orthorhombic Ga2Pt4Mn (Ibam, No. 72) | r2SCAN (remark: with spin-orbit coupling) | E_compound − E_competing phases 131 meV per atom
orthorhombic Mn3Te4 (Cmmm, No. 65) | r2SCAN | E_compound − E_competing phases 52 meV per atom | electronic density of states at the Fermi level N(EF) 0.33 per eV per atom
orthorhombic Pd2MnMg (Pmma, No. 51) | r2SCAN | E_compound − E_competing phases 107 meV per atom | electronic density of states at the Fermi level N(EF) 0.31 per eV per atom
orthorhombic RhOSe (Iba2, No. 45) | r2SCAN+rVV10 | E_compound − E_competing phases 88 meV per atom
orthorhombic GaY2P3 (Imm2, No. 44) | r2SCAN+rVV10 | E_compound − E_competing phases 57 meV per atom | cohesion energy 5.10 eV atom⁻¹ | electronic density of states at the Fermi level N(EF) 0.09 per eV per atom
orthorhombic Ta3B2 (Cmmm, No. 65) | r2SCAN | E_compound − E_competing phases 30 meV per atom | electronic density of states at the Fermi level N(EF) 0.28 per eV per atom
Sr3Ir (R-3) | r2SCAN+rVV10 (remark: with spin-orbit coupling) | E_compound − E_competing phases 121 meV per atom
tetragonal Al3Co2FeMn (I4mm, No. 107) | r2SCAN | E_compound − E_competing phases 58 meV per atom | electronic density of states at the Fermi level N(EF) 0.41 per eV per atom